Fm-3m HfO2(110), distorted by relaxation, on P4/mmm TiAl(101), which rearranged by r2SCAN+rVV10 (remark: it rests on a soft mode; an idealized interface; this method failed its lab check) → relaxed-ion inverse interface capacitance 1.4 m²/F, ΔEOT in the static (relaxed-ion) limit 0.5 angstrom